Calculated properties

L12 Cu3Au [Pm-3m, no. 221]
functional: DFT-r2SCAN
unit cell volume: 52.18 Å³
number of atoms in the cell: 4
volume per atom: 13.05 Å³

cubic RuCo [Pm-3m, no. 221]
functional: DFT-PBEsol
cell volume V: 24.05 Å³
number of formula units Z: 1

triclinic Ag2Cd2Ga2TeSe5 [P1, no. 1]
functional: DFT-HSE06
unit cell volume (12 atoms): 329.1 Å³

orthorhombic divanadium hydride [C222, no. 21]
functional: DFT-PBE
volume of the conventional unit cell: 59.11 Å³
number of formula units Z: 2
volume per atom: 9.851 Å³

rutile VO2 [P42/mnm]
functional: RPBE
unit cell volume: 61.13 Å³
number of atoms in the cell: 6

monoclinic La2BeO4 [P2_1/c, no. 14]
functional: HSEsol
unit cell volume (Z = 4): 345.5 Å³

monoclinic Li5NiSi2O8 [C2, no. 5]
functional: PBE+U
conventional cell volume: 340.8 Å³
number of atoms in the cell: 32
volume per atom: 10.65 Å³

rhombohedral Na2BrI [R-3m, no. 166]
functional: DFT-PBEsol
unit-cell volume (hexagonal axes): 352.5 Å³
number of formula units Z: 3